Computed values

We ran r2SCAN meta-GGA on Sc4Ni2CuAg in R-3m and found that its E_f is -0.3 eV per atom.

We ran DFT-LDA on ordered WSe1.2Te0.8 in P-3m1 (remark: doubtful: it includes the strain energy of another functional's geometry) and found that its E_f is -0.2 eV per atom.

When LiV(HPO4)2 in P2_12_12 is calculated with r2SCAN+U, the E_f is -2.3 eV per atom.

When Ni(NO3)2·4H2O in P-1 is calculated with r2SCAN+U+rVV10, the E_f is -0.9 eV per atom.

When CsCl-type MnRh is calculated with MACE-MPA-0 (machine-learned potential), the E_f is -0.2 eV per atom.

We ran r2SCAN meta-GGA on ZrTa2Zn in Pmma and found that its E_f is -0.2 eV per atom.

We ran r2SCAN meta-GGA on Ra3Fe2ZrTi2Ge2N6 in P4/nmm and found that its E_f is -1.0 eV per atom.

When Ta2Co2GaSb in I-42d is calculated with r2SCAN meta-GGA, the E_f is -0.3 eV per atom.

When MgB4O7 in Cc is calculated with r2SCAN+rVV10, the E_f is -2.7 eV per atom.

We ran r2SCAN meta-GGA on Hg3BeTe4 in P-43m and found that its E_f is -0.2 eV per atom.

We ran r2SCAN meta-GGA on CaAuZn3 in I4mm and found that its E_f is -0.4 eV per atom.

When LiNiPd2 in P4/mmm is calculated with r2SCAN meta-GGA, the E_f is -0.2 eV per atom.

When ordered GeS0.5Se1.5 in Cm is calculated with PBEsol+D3(BJ), the E_f is -0.2 eV per atom.

When Mg3Pt2Zn4 in P-3m1 is calculated with r2SCAN meta-GGA, the E_f is -0.4 eV per atom.

When Ti3O5(OH)2 in C2/m is calculated with BEEF-vdW, the E_f is -2.5 eV per atom.

We ran r2SCAN+rVV10 on Na2Pb3ZrTe6 in C2/m and found that its E_f is -0.8 eV per atom.

We ran r2SCAN meta-GGA on SrHfSi2O7 in P2_1/c and found that its E_f is -3.4 eV per atom.

When FePO4 (phase not stated) is measured, the formation enthalpy is -299.6 kcal/mol (298 K). When FePO4 in P-42c is calculated with r2SCAN+U, the E_f is -2.1 eV per atom.

We ran r2SCAN meta-GGA on KTcF6 in P312 and found that its E_f is -2.6 eV per atom.

When KMg2MoF8 in C2/m is calculated with r2SCAN+U, the E_f is -3.3 eV per atom.

When Sr2Zn2O2TeS in P3m1 is calculated with r2SCAN meta-GGA, the E_f is -1.9 eV per atom.

When AlOF in Cmmm is calculated with r2SCAN meta-GGA, the E_f is -3.4 eV per atom.

We ran r2SCAN meta-GGA on ZrTiMoCu in F-43m and found that its E_f is -0.1 eV per atom.

When NaGe3AsP2 in Pmc2_1 is calculated with r2SCAN meta-GGA, the E_f is -0.2 eV per atom.